{"formula": "PdGeSeS₂", "sg": "C2/m", "case": "S-site vacancy, site 4i at 0.13 0 0.96, in the growth that favours it most", "xc": "r²SCAN+rVV10 with HSE06 band edges", "E_form (E_F at midgap) [eV]": 1.77}
{"formula": "Al4SnO7", "sg": "Pmn21", "case": "interstitial Sn, in the growth that favours it most", "xc": "r²SCAN with HSE06 band edges", "remark": "further charges may be stable", "E_form (E_F at midgap) [eV]": 2.61}
{"formula": "Na₂LuMoO₈P", "sg": "Ibca", "case": "Na antisite on the Lu site, in the growth that favours it most", "xc": "r²SCAN with HSE06 band edges", "remark": "further charges may be stable", "E_form (E_F at midgap) [eV]": 0.81}
{"formula": "tetragonal MoZnSr₂O₆", "case": "substitutional Li impurity at the Sr site, in the growth that favours it most", "xc": "r²SCAN with HSE06 band edges", "remark": "further charges may be stable", "E_form (E_F at midgap) [eV]": 1.80}